Calculated properties

formula  symmetry  functional  result
Sc2MgPt  P4/mmm  DFT (r2SCAN)  conventional cell volume 80.80 Å³; number of formula units Z 1; volume per atom 20.20 Å³
HfZrAl  P6_3/mmc  DFT-PBEsol  conventional cell volume 117.8 Å³; number of formula units Z 2